Calculated properties

## Na$_{3}$LiPd$_{2}$Hg$_{2}$ [I-42d]
r2SCAN results
unit cell volume: 610.9 Å³
number of atoms in the cell: 32
volume per atom: 19.09 Å³

## PtNiCu$_{2}$Al$_{4}$ [Pmmm]
PBEsol results
unit cell volume (Z = 1): 103.9 Å³
volume per atom: 12.99 Å³